DFT results

tetragonal Am$_{2}$Ti$_{2}$O$_{5}$S$_{2}$ (I4/mmm) | r2SCAN | bulk modulus B 134 GPa
rhombohedral ZnGeSe$_{2}$ (R3m) | r²SCAN+rVV10 | bulk modulus B 48 GPa
hexagonal CeNiP (P6$_{3}$/mmc) | r2SCAN | bulk modulus B 107 GPa
tetragonal La$_{2}$NiRh$_{4}$Ge$_{3}$ (P$\bar{4}$m2) | r2SCAN | bulk modulus B 142 GPa